87R-SiC | HSE06+SOC | electron mass in the lightest direction: 0.35 m_e | electron mass in the heaviest direction: 5.8 m_e | electron density of states mass: 1.2 m_e | effective density of conduction states at 300 K: 3.3e+19 per cm³ | hole mass: 1.6 m_e | hole mass in the lightest direction: 1.3 m_e; vs measured: SiC (alpha, wurtzite, P63mc): electron mass = 0.6 m_e (300 K); SiC (α, P63mc): hole mass = 1 m_e (weighted average)